Calculated properties

At the HSE06 level, the La3PSe2 (010) surface (space group C2/m, #12) (6.4-Å-thick slab) shows a density of states within about 0.2 eV of the Fermi level of 0.306 states/eV per atom.
At the rev-vdW-DF2 level, the CuPd2Ta (110) surface (space group P4/mmm, #123) (10.0-Å-thick slab) shows a density of states within about 0.2 eV of the Fermi level of 0.648 states/eV per atom.
At the r2SCAN+SOC level, Sn4Cu2In (space group R-3m, #166) shows a density of states within about 0.2 eV of the Fermi level of 0.364 states/eV per atom.
According to PBEsol, the (101) surface of Ca5Mg4Al (space group P4/mmm) (7.6 Å film) (remark: doubtful) has a density of states within about 0.2 eV of the Fermi level of 0.955 states/eV per atom.
At the HSE06 level, Mo2ZrN (space group P4/nmm, #129) shows a density of states within about 0.2 eV of the Fermi level of 0.312 states/eV per atom, a shear modulus (Hill average) of 138.8 GPa, a Young's modulus (Hill average) of 354.9 GPa, an elastic constant C11 of 513.9 GPa, an elastic constant C12 of 145.1 GPa and an elastic constant C13 of 151.1 GPa.
At the HSE06 level, the Pt4Sr2Si3 (100) surface (space group I-4m2, #119) (6.2-Å-thick slab) shows a density of states within about 0.2 eV of the Fermi level of 0.487 states/eV per atom.
According to r2SCAN+SOC, V4CP2N (space group P-3m1, #164) has a density of states within about 0.2 eV of the Fermi level of 0.568 states/eV per atom.
According to GAM, Al4CuCo2 (space group R-3m, #166) (remark: doubtful: it relaxed to a cell whose proportions differ from the given one's by over 8%) has a density of states within about 0.2 eV of the Fermi level of 0.610 states/eV per atom.
At the r²SCAN level, Cu3CrTe4 (space group P-43m, #215) shows a density of states within about 0.2 eV of the Fermi level of 0.436 states/eV per atom, a spin polarisation near the Fermi level of 28.06 % and a largest spin moment on one atom of 2.436 μB.
According to AM05, AgPt2LaSi2 (space group P-3m1, #164) has a density of states within about 0.2 eV of the Fermi level of 0.554 states/eV per atom.
At the optB88-vdW+U level, CoFeEuP2 (space group I-4m2, #119) shows a density of states within about 0.2 eV of the Fermi level of 0.485 states/eV per atom, a spin polarisation near the Fermi level of 11.87 % and a largest spin moment on one atom of 6.729 μB.
At the r²SCAN level, Al4PtCo2Ir (space group R-3m, #166) shows a density of states within about 0.2 eV of the Fermi level of 0.245 states/eV per atom, a spin polarisation near the Fermi level of 28.99 % and a largest spin moment on one atom of 1.129 μB.
According to BEEF-vdW, AgRu2Mg3 (space group P4/mmm, #123) has a density of states within about 0.2 eV of the Fermi level of 0.704 states/eV per atom, a spin polarisation near the Fermi level of -33.45 % and a largest spin moment on one atom of 0.773 μB.
According to r²SCAN, Hg4AuZr (space group P6/mmm, #191) has a density of states within about 0.2 eV of the Fermi level of 0.475 states/eV per atom.
At the HSE06 level, ScBa2O4 (space group I4/mmm, #139) shows a density of states within about 0.2 eV of the Fermi level of 0.697 states/eV per atom.
At the HSE06 level, Cs3O4F (space group I4/mmm, #139) shows a density of states within about 0.2 eV of the Fermi level of 1.195 states/eV per atom.